Calculated properties

* LaCuW2O8 [No. 2]: r2SCAN meta-GGA lanthanum electric field gradient (Vzz) 15.0 ×10²¹ V/m², La-site field-gradient asymmetry parameter 0.37, absolute value of the nuclear quadrupole coupling constant of lanthanum 74.8 MHz, highest pure quadrupole resonance frequency of lanthanum 15.8 MHz, copper electric field gradient (Vzz) -8.80 ×10²¹ V/m², Cu-site field-gradient asymmetry parameter 0.49
* Co2Ni3 [No. 139]: r2SCAN meta-GGA cobalt electric field gradient (Vzz) -2.24 ×10²¹ V/m², Co-site field-gradient asymmetry parameter 0.00, absolute value of the nuclear quadrupole coupling constant of cobalt 22.8 MHz, highest pure quadrupole resonance frequency of cobalt 4.88 MHz
* LaZnGe [No. 187]: r2SCAN meta-GGA lanthanum electric field gradient (Vzz) 3.71 ×10²¹ V/m², La-site field-gradient asymmetry parameter 0.00, absolute value of the nuclear quadrupole coupling constant of lanthanum 18.5 MHz, highest pure quadrupole resonance frequency of lanthanum 3.96 MHz, zinc electric field gradient (Vzz) 1.93 ×10²¹ V/m², Zn-site field-gradient asymmetry parameter 0.00
* Ba2DyNbO6 (barium dysprosium niobate) [No. 225]: r2SCAN meta-GGA barium electric field gradient (Vzz) 0.00 ×10²¹ V/m², dysprosium electric field gradient (Vzz) 0.00 ×10²¹ V/m², niobium electric field gradient (Vzz) 0.00 ×10²¹ V/m², oxygen electric field gradient (Vzz) -1.27 ×10²¹ V/m², O-site field-gradient asymmetry parameter 0.00, absolute value of the nuclear quadrupole coupling constant of oxygen 0.786 MHz
* Mg8Pd2Sn [No. 44]: r2SCAN meta-GGA palladium electric field gradient (Vzz) -1.41 ×10²¹ V/m², Pd-site field-gradient asymmetry parameter 0.59, absolute value of the nuclear quadrupole coupling constant of palladium 22.5 MHz, highest pure quadrupole resonance frequency of palladium 6.38 MHz, tin electric field gradient (Vzz) 1.92 ×10²¹ V/m², Sn-site field-gradient asymmetry parameter 0.31
* BiNiSbO6 [No. 102]: r2SCAN+U bismuth electric field gradient (Vzz) -12.0 ×10²¹ V/m², Bi-site field-gradient asymmetry parameter 0.80, absolute value of the nuclear quadrupole coupling constant of bismuth 123 MHz, highest pure quadrupole resonance frequency of bismuth 19.3 MHz, nickel electric field gradient (Vzz) -1.28 ×10²¹ V/m², Ni-site field-gradient asymmetry parameter 0.24
* C12H36AgBiI12N4 [No. 2]: r2SCAN+rVV10 silver electric field gradient (Vzz) -15.6 ×10²¹ V/m², Ag-site field-gradient asymmetry parameter 0.11, bismuth electric field gradient (Vzz) -1.62 ×10²¹ V/m², Bi-site field-gradient asymmetry parameter 0.82, absolute value of the nuclear quadrupole coupling constant of bismuth 16.6 MHz, highest pure quadrupole resonance frequency of bismuth 2.60 MHz
* Fe5Ge [Cmmm]: r2SCAN meta-GGA germanium electric field gradient (Vzz) 2.81 ×10²¹ V/m², Ge-site field-gradient asymmetry parameter 0.47, absolute value of the nuclear quadrupole coupling constant of germanium 13.3 MHz, highest pure quadrupole resonance frequency of germanium 2.18 MHz
* YNi3ZnAl [No. 10]: r2SCAN meta-GGA aluminum electric field gradient (Vzz) 2.87 ×10²¹ V/m², Al-site field-gradient asymmetry parameter 0.13, absolute value of the nuclear quadrupole coupling constant of aluminum 10.2 MHz, highest pure quadrupole resonance frequency of aluminum 3.04 MHz
* BaSr2CoF8 [P2/m]: r2SCAN+U barium electric field gradient (Vzz) 6.05 ×10²¹ V/m², Ba-site field-gradient asymmetry parameter 0.57, absolute value of the nuclear quadrupole coupling constant of barium 34.5 MHz, highest pure quadrupole resonance frequency of barium 18.2 MHz, strontium electric field gradient (Vzz) 3.01 ×10²¹ V/m², Sr-site field-gradient asymmetry parameter 0.08
* La3Nb2N6 [No. 139]: r2SCAN meta-GGA niobium electric field gradient (Vzz) 14.9 ×10²¹ V/m², Nb-site field-gradient asymmetry parameter 0.00, absolute value of the nuclear quadrupole coupling constant of niobium 115 MHz, highest pure quadrupole resonance frequency of niobium 19.2 MHz
* InPS4 [I-4]: r2SCAN meta-GGA indium electric field gradient (Vzz) 6.24 ×10²¹ V/m², In-site field-gradient asymmetry parameter 0.00, absolute value of the nuclear quadrupole coupling constant of indium 117 MHz, highest pure quadrupole resonance frequency of indium 19.4 MHz, phosphorus electric field gradient (Vzz) 0.30 ×10²¹ V/m², P-site field-gradient asymmetry parameter 0.00